Simulation summary

According to r²SCAN, Rh3Te4 (No. 12) has a unit cell volume (14 atoms) of 310.9 Å³ and a volume per atom of 22.21 Å³.
At the PBEsol level, La4Co2PdAuC2 (No. 139) shows a unit cell volume of 399.3 Å³, a number of formula units Z of 2 and a volume per atom of 19.96 Å³.
At the PBE level, LuBiO4 (No. 166) shows a unit cell volume (hexagonal axes, 18 atoms) of 228.1 Å³.
According to rigid-ion Morse (force field), ilmenite-type ZnGeO3 (R-3) has a unit cell volume (hexagonal axes, 30 atoms) of 291.8 Å³.
At the r2SCAN+rVV10 level, Bi2NiSiS6 (No. 140) shows a unit cell volume of 838.4 Å³ and a number of formula units Z of 4.
At the PET-MAD-S 1.6 (machine-learned potential) level, LaLuAg2Cu2Zn6 (No. 44) shows a unit cell volume of 408.9 Å³ and a number of atoms in the cell of 24.
At the PET-OMAD-S (machine-learned potential) level, Zn2SeTe (Pmmn) shows a unit cell volume of 164.1 Å³ and a number of atoms in the cell of 8.
According to MACE-MPA-0 (machine-learned potential), GaB3As3Sb (No. 25) has a unit cell volume of 137.2 Å³, a number of atoms in the cell of 8 and a volume per atom of 17.15 Å³.
At the r²SCAN level, ZnGeN2 (No. 122) shows a unit cell volume of 181.1 Å³ and a number of atoms in the cell of 16.
According to r²SCAN, LiSrAlF6 (P-31c) has a unit cell volume of 228.2 Å³ and a number of formula units Z of 2.
At the r²SCAN level, Pt2Ni3B2 (C2/m) shows a unit cell volume of 146.5 Å³ and a number of formula units Z of 2.
According to PBEsol, ordered CaHf0.5Zr1.5Ir2 (No. 21) has a unit cell volume of 436.3 Å³ and a number of atoms in the cell of 20.
At the r²SCAN level, BaPtH4 (No. 71) shows a unit cell volume of 170.2 Å³, a number of formula units Z of 2 and a volume per atom of 14.18 Å³.
According to PBEsol, rock salt PbTe has a unit cell volume (8 atoms) of 266.4 Å³ and a volume per atom of 33.30 Å³.
At the r²SCAN level, TmAu2 (No. 139) shows a unit cell volume (6 atoms) of 120.0 Å³.
At the PBE level, PbRuO3 (Pm-3m) shows a unit cell volume (Z = 1) of 63.57 Å³.
According to AM05, ordered Hf0.25Ti0.75 (No. 47) has a unit cell volume of 71.67 Å³, a number of atoms in the cell of 4 and a volume per atom of 17.92 Å³.
At the PBEsol level, HfZr3Pb2As2 (P3m1) shows a unit cell volume of 176.7 Å³ and a number of formula units Z of 1.
At the PBEsol level, Na3Cu2AuC6 (C2/m) shows a unit cell volume (Z = 2) of 413.3 Å³ and a volume per atom of 17.22 Å³.
At the LDA level, CaTaNO2 (No. 140) shows a unit cell volume of 233.4 Å³ and a number of formula units Z of 4.
According to r²SCAN, InGa4P5 (I-4m2) has a unit cell volume of 425.7 Å³ and a number of formula units Z of 2.
According to r2SCAN+rVV10, K3Ce3PuS8 (R-3m) has a unit cell volume (hexagonal axes) of 1308 Å³ and a number of atoms in the cell of 45.
At the PET-MAD-S 1.6 (machine-learned potential) level, YSc2Al2N5 (No. 71) shows a unit cell volume (Z = 2) of 220.1 Å³.
At the PET-OMat-S (machine-learned potential) level, CrH2 (No. 139) shows a unit cell volume (Z = 2) of 35.31 Å³ and a volume per atom of 5.885 Å³.
According to r2SCAN+U, Y8Ti5Tc3O28 (No. 166) has a unit cell volume (hexagonal axes) of 1567 Å³ and a number of atoms in the cell of 132.
According to r²SCAN, BaCuAs (No. 109) has a unit cell volume (12 atoms) of 298.7 Å³.
At the r²SCAN level, ordered Mg0.25Hg0.75Te (No. 156) shows a unit cell volume (8 atoms) of 280.9 Å³ and a volume per atom of 35.11 Å³.
At the PET-OMat-S (machine-learned potential) level, MnPtFe4 (No. 65) shows a unit cell volume (Z = 2) of 154.7 Å³.
According to PBEsol, Zr6Ga2FeN3 (No. 12) has a unit cell volume (24 atoms) of 371.5 Å³.
At the PBE level, Os2Al3 (No. 139) shows a unit cell volume (Z = 2) of 139.6 Å³.
According to PBEsol, GeSiCSn (No. 156) has a unit cell volume (4 atoms) of 73.60 Å³ and a volume per atom of 18.40 Å³.
At the MACE-MPA-0 (machine-learned potential) level, PbGe (No. 216) shows a unit cell volume of 257.2 Å³ and a number of formula units Z of 4.